{"formula": "lanthanum copper gallium selenide La2CuGaSe5", "sg": "Cmc21", "case": "Zr_La center, Wyck. 4a, frac. coords. 0 0.12 0", "xc": "r2SCAN+rVV10 with HSE06 band edges", "remark": "further charges may be stable", "(+/0) donor level above the valence band [eV]": 1.27, "donor ionization energy (+/0) [eV]": 0.13}
{"formula": "Sc2CuAu2ZnAl2", "sg": "P-4m2", "xc": "r2SCAN", "magnitude of the Cu quadrupole coupling constant [MHz]": 1.04, "maximum copper nuclear quadrupole resonance (NQR) frequency [MHz]": 0.522, "principal EFG component Vzz at the Zn site [×10²¹ V/m²]": 0.17, "Zn quadrupolar asymmetry parameter ηQ": 0.00, "magnitude of the Zn quadrupole coupling constant [MHz]": 0.490, "maximum zinc nuclear quadrupole resonance (NQR) frequency [MHz]": 0.147}
{"formula": "Zr4MnZn3", "sg": "P4/mmm", "xc": "r2SCAN", "absorption cross section per unit volume of a small sphere in water from 400 to 700 nm [μm²/μm³]": 13, "absorption cross section per unit volume of a small sphere in water from 700 to 1350 nm [μm²/μm³]": 5.3}
{"formula": "β-CuAgPO4", "xc": "r2SCAN+U", "shortest P–O bond length [Å]": 1.53, "shortest Cu–O bond length [Å]": 1.92, "shortest Ag–O bond length [Å]": 2.33}